First-principles data

Crystal; Symmetry; Functional; Remark; Result
barium cobalt iridium oxide Ba3CoIrO6; C2/c; DFT-r2SCAN; another spin order may be lower; net magnetic moment 4.00 μB per formula unit
calcium chromium oxide CaCrO2; P4/mmm; DFT-PBEsol; not the ground state; net magnetic moment 2.73 μB per formula unit
barium nickel nitride Ba2Ni3N2; Aea2; DFT-r2SCAN; the magnetic order is undecided; total magnetic moment 1.18 μB/formula unit
MoPt2Se6; C2/m; DFT-HSE06; another spin order may be lower; magnetic moment 2.10 μB per formula unit
GaGeCO6; P-1; r²SCAN+rVV10; the magnetic order is undecided; total magnetic moment per formula unit 0.50 μ_B
Na2Ti2Sb2O; I4/mmm; B3LYP; -; magnetic moment 2.00 μB/formula unit
Mn-In compound MnIn12; Im-3; DFT-PBEsol; other calculations of this phase find no net moment; magnetic moment per formula unit 3.36 μB
lanthanum thorium titanium nitride La2Th2TiN5; Immm; DFT-r2SCAN; -; net moment per formula unit 0.00 μB
lithium bismuth antimonide Li2BiSb; Fm-3m; DFT-r2SCAN; -; total magnetic moment per formula unit 0.00 μB
CrB-type scandium monosilicide; -; DFT-r2SCAN; -; magnetic moment per formula unit 0.00 μB
ScOF; R-3m; r²SCAN+rVV10; -; magnetic moment 0.00 μB/formula unit
Cd(NH3)2Br2; C2/m; r²SCAN+D4; -; magnetic moment per formula unit 0.00 μB
lithium hafnium telluride Li2HfTe3; C2/m; r²SCAN+rVV10; -; net moment per formula unit 0.00 μB
praseodymium silver silicide Pr2AgSi3; Imm2; DFT-r2SCAN; 4f moments left out; net moment 0.00 μB/formula unit
Ba2BiFeS5; Pnma; BLYP; in its own antiferromagnetic order; magnetic moment 0.00 μB per formula unit
AlBaGeN3; Pmc2_1; DFT-HSE06; -; net magnetic moment 0.00 μB per formula unit
neodymium gallium iridium oxide Nd2GaIrO6; P2_1/c; DFT-r2SCAN; 4f moments left out; magnetic moment per formula unit 0.00 μB
Mg2SBr2; P-3m1; r²SCAN+rVV10; -; magnetic moment 0.00 μB per formula unit
RbBrF; R-3m; r²SCAN+rVV10; -; magnetic moment 0.00 μB per formula unit
iron cobalt gallium carbide Fe3Co3Ga2C; P4mm; DFT-PBEsol; another spin order may be lower; total magnetic moment 7.23 μB per formula unit
zinc zirconium tantalum oxide ZnZrTa2O8; P2; DFT-r2SCAN; -; magnetic moment 0.00 μB per formula unit
Cs5KFe2O5; Cm; PBE+U; -; magnetic moment 0.00 μB per formula unit
RbAcSiSe4; P21/m; r²SCAN+rVV10; -; total spin moment 0.00 μB/formula unit
rubidium silicide RbSi2; P-3m1; rev-vdW-DF2; -; magnetic moment 0.00 μB/formula unit
Na-Pa compound NaPa9; C2/m; DFT-r2SCAN; -; total spin moment 0.00 μB/formula unit
titanium rhodium boride Ti2RhB2; P4/mbm; DFT-r2SCAN; -; magnetic moment per formula unit 0.00 μB
Na2HgGeTe4; I-4; HSEsol; -; net magnetic moment 0.00 μB/formula unit
rubidium lithium yttrium fluoride RbLi2YF6; Pmn2_1; DFT-r2SCAN; -; total spin moment per formula unit 0.00 μB
thallium magnesium aluminum fluoride TlMgAlF6; Imma; DFT-PBE; -; magnetic moment 0.00 μB/formula unit
ErIn2Ga4; Cmmm; DFT-r2SCAN; 4f moments left out; total spin moment 0.00 μB/formula unit
Heusler GaTaRu2; -; DFT-r2SCAN; -; total spin moment 0.00 μB per formula unit
potassium sodium manganese chloride KNa2MnCl6; P1; r²SCAN+U+rVV10; -; net moment per formula unit 4.0 μB